Calculated properties

Ca2TaWO6 (calcium tantalum tungsten oxide) in P2_1/c, monoclinic, at 600 K | r²SCAN+U | frequency below which phonons contribute 50% of κ_L in 100 nm grains 74 cm⁻¹ | frequency below which phonons contribute 90% of κ_L in 100 nm grains 305 cm⁻¹
Cu2GeSTe2 in Imm2, orthorhombic | DFT (PBEsol) | enthalpy of formation -0.13 eV atom⁻¹
La2NiSb2 (lanthanum nickel antimonide) in P6_3/mmc, hexagonal, temperature: 1200 | PET-MAD | maximum minus minimum axial CTE (300–1200 K, uMLIP MD) 19.5 ppm/°C
chalcopyrite ZnSiN2 | DFT (PBEsol) | wavenumber of the lowest-lying optical phonon at the Brillouin zone centre (negative if imaginary) 178.8 cm⁻¹ | average κ_L at 300 K 51.30 W/(m K) | κ_lat ⊥ c at 300 K 50.22 W/(m K) | lattice thermal conductivity κ_L along c at 300 K 53.48 W/(m K) | mean κ_lat of the monoisotopic crystal at T = 300 K 53.91 W/(m K)
CaNi2Ge (calcium nickel germanide) in Pmmn, orthorhombic | r2SCAN meta-GGA | mean atomic volume 17.5 A^3/atom
ZnGa2HfN4 (zinc gallium hafnium nitride) in I-42m, tetragonal | r2SCAN meta-GGA | wavenumber of the lowest-lying optical phonon at the Brillouin zone centre (negative if imaginary) 162.0 cm⁻¹ | direction-averaged optical dielectric constant 5.964 | n_∞ (orientational average) 2.442 | extraordinary minus ordinary refractive index 0.054
Tl3Ce3ZrSe8 (thallium cerium zirconium selenide) in R-3m, rhombohedral | r²SCAN+rVV10 | enthalpy of formation -1.55 eV atom⁻¹
Mg2Al2Se5 (magnesium aluminum selenide) in P-3m1, trigonal | r²SCAN + SOC | intrinsic σ/τ along the a axis at 900 K 0.00018 ×10¹⁸ per Ω m s | conductivity-to-relaxation-time ratio (undoped, c direction, 900 K) 3.1e-05 ×10¹⁸ per Ω m s